First-principles data

formula	symmetry	system	theory	remark	E$_{vac}$ − E$_{VBM}$ [eV]
trigonal cesium yttrium manganese bromide (CsYMnBr$_6$)	P312	(11$\bar{2}$0)-oriented surface, 3.5 Å slab	r2SCAN+rVV10	-	6.05
CrSnGeO6	P42nm	(100) surface, ending in 2 O over O, from the bulk band edges	HSE06	-	8.73
tetragonal Cl10 K4 O1 W2	I4/mmm	(1 1 4)-oriented surface, terminated by 2 Cl (out of OCl$_4$), with Cl, WCl$_2$, 4 K, WCl$_2$, Cl and OCl$_4$ beneath, from the bulk band edges	HSE06	-	5.63
cubic calcium manganese fluoride (CaMnF$_6$)	Fm$\bar{3}$m	(1 1 1)-oriented surface, terminated by half a layer of Ca, with 3 F beneath, from the bulk band edges	HSE06	-	10.54
cristobalite-like GeSe2	I-42d	(110) surface, ending in half a plane of GeSe2 over GeSe2, from the bulk band edges	r2SCAN+rVV10	-	6.11
BaAl2Te4	P4/nbm	(101) surface, 10.5 Å film	r²SCAN	doubtful: the cells may differ in a second way, such as a distortion that only some of them made, so their differences needn't come from the stated change	5.45
tetragonal calcium nickel cobalt fluoride (CaNiCoF$_6$)	P4$_2$nm	(0 0 1)-oriented surface, terminated by 2 F, with Co beneath, from the bulk band edges	r2SCAN+U	-	6.42
rhombohedral strontium tin antimonide (SrSn$_2$Sb$_2$)	R$\bar{3}$m	(0001)-oriented surface	r2SCAN+rVV10	-	3.80
Cu6Zn3Sn3Se4S8	Cm	(20-1) surface, ending in Cu6Se4S2 over Zn3Sn3S6, from the bulk band edges	r²SCAN	-	5.55
hexagonal zirconium titanium oxide (Zr$_2$TiO$_6$)	P$\bar{6}$2m	(10$\bar{1}$0)-oriented surface	r²SCAN	-	8.04
orthorhombic barium yttrium indium telluride (Ba$_2$YInTe$_5$)	Cmc2$_1$	(1 0 0)-oriented surface, terminated by half a layer of Ba$_2$YInTe$_5$, with Ba$_2$YInTe$_5$ beneath, from the bulk band edges	HSE06	-	4.97
Mg4ZnSe5	R3m	(01-120) surface, ending in Mg4ZnSe5 over Mg4ZnSe5, from the bulk band edges	HSE06	-	6.59
trigonal ordered Ge$_{0.5}$Si$_{0.5}$O$_2$	P3$_1$21	(01$\bar{1}$1)-oriented surface, terminated by half a layer of GeO$_2$, with GeO$_2$ and Si beneath, from the bulk band edges	r²SCAN	-	8.64
rhombohedral strontium orthoborate	R$\bar{3}$c	(0001)-oriented surface, BO$_3$-terminated, with 3 Sr beneath, from the bulk band edges	r²SCAN	-	5.05
rhombohedral manganese phosphorus triselenide	R$\bar{3}$	(10$\bar{1}$1)-oriented surface, P-terminated, with Se beneath, from the bulk band edges	HSE06	-	6.32
hexagonal vanadium monoselenide	P6$_3$/mmc	(11$\bar{2}$0)-oriented surface, Se-terminated, with V beneath, from the bulk band edges	r²SCAN	-	4.94
SnGe7Te8	R3m	(11-20) surface, ending in half a plane of Ge4Te4 over SnGe3Te4, from the bulk band edges	HSE06	-	4.46
tetragonal barium technetium oxide (Ba$_2$TcO$_4$)	I4/mmm	(0 0 1)-oriented surface	r²SCAN	-	2.20
anti-Ruddlesden-Popper Sr$_4$P$_2$O	I4/mmm	(1 1 0)-oriented surface, terminated by half a layer of Sr, with Sr$_2$P$_2$O beneath, from the bulk band edges	HSE06	-	2.35
monoclinic dilead molybdate	C2/m	(1 0 0)-oriented surface, O-terminated, with Mo beneath, from the bulk band edges	r²SCAN	-	7.55
Cd4ZnTe5	R3m	(01-120) surface, ending in Cd4ZnTe5 over Cd4ZnTe5, from the bulk band edges	r2SCAN+rVV10	-	5.40
orthorhombic aluminum hafnium oxide (Al$_2$HfO$_5$)	Cmcm	(0 1 1)-oriented surface	r²SCAN	-	6.77
orthorhombic potassium indium selenide (K$_5$InSe$_4$)	Pbca	(2 1 0)-oriented surface	r2SCAN+rVV10	-	3.37
tetragonal B1 P1 Si2	I$\bar{4}$2d	(1 0 1)-oriented surface, terminated by half a layer of Si, with P beneath, from the bulk band edges	HSE06	-	5.42
monoclinic Ge1 Sc2 Te4	C2/m	(1 0 0)-oriented surface	r²SCAN	-	4.95
orthorhombic yttrium metaborate	Ibam	(0 1 0)-oriented surface, B-terminated, with O beneath, from the bulk band edges	r²SCAN	-	7.67
cubic As4 Se8 Si1	F$\bar{4}$3m	(3 1 1)-oriented surface, As-terminated, with half a layer of Se and As beneath, from the bulk band edges	r2SCAN+rVV10	-	5.09
cubic ordered In$_{0.25}$Al$_{0.75}$Sb	P$\bar{4}$3m	(1 1 0)-oriented surface, InAlSb$_2$-terminated, with Al$_2$Sb$_2$ beneath, from the bulk band edges	HSE06	-	5.11
monoclinic lithium tin sulfide (Li$_2$SnS$_3$)	C2/c	(1 3 $\bar{3}$)-oriented surface	r²SCAN	-	6.13
rock-salt silver iodide	-	(2 2 1)-oriented surface	r²SCAN	-	5.76
monoclinic rubidium potassium selenide (RbKSe$_5$)	Cm	(0 1 0)-oriented surface, 16.8 Å slab	HSE06	doubtful: the cells may differ in a second way, such as a distortion that only some of them made, so their differences needn't come from the stated change	4.73
monoclinic ordered W$_{0.4}$Mo$_{0.6}$O$_3$	P2$_1$	(0 0 1)-oriented surface	r2SCAN+U+rVV10	-	8.06